Crystal  Space group  Functional  Result
LaGa3 intermetallic  C2/m, No. 12  r2SCAN meta-GGA  cell volume V 344.7 Å³; number of formula units Z 4; volume per atom 21.54 Å³
Ir3Ga  P63/mmc  PET-OMat-S (machine-learned potential)  cell volume V (8 atoms) 117.0 Å³